Task: estimate the r²SCAN result for hexagonal Zr<sub>6</sub>NiAu<sub>2</sub> (P-62m, hexagonal).
Answer: volume of the conventional unit cell 182.5 Å³ and number of formula units Z 1

Q: What does PET-OMAD-S (machine-learned potential) give for CsCl-type CsI?
A: The volume of the conventional unit cell is 91.25 Å³ and the number of atoms in the cell is 2.

Task: estimate the GGA-PBEsol result for HfZr2CoNi2Al3 (Amm2).
Answer: cell volume 277.1 Å³ and number of atoms in the cell 18

Task: estimate the r²SCAN result for monoclinic NaGaS<sub>2</sub> (C2/c, monoclinic).
Answer: unit cell volume 1391 Å³ and number of atoms in the cell 64

Q: What does BEEF-vdW give for tetragonal SiNbC<sub>2</sub> (I4<sub>1</sub>/amd, tetragonal)?
A: The volume of the unit cell (Z = 4) is 161.4 Å³.

Q: What does LAK give for tetragonal TiSiO<sub>4</sub> (P-42<sub>1</sub>m, tetragonal)?
A: The conventional cell volume is 110.6 Å³ and the number of formula units Z is 2.

Q: What does HSE give for trigonal CoAu<sub>3</sub>Al<sub>4</sub> (P-3m1, trigonal)?
A: The unit cell volume (8 atoms) is 136.2 Å³ and the volume per atom is 17.02 Å³.

Task: estimate the r²SCAN result for cubic Nd<sub>2</sub>Tc<sub>2</sub>O<sub>7</sub> (Fd-3m, cubic).
Answer: cell volume V (Z = 8) 1141 Å³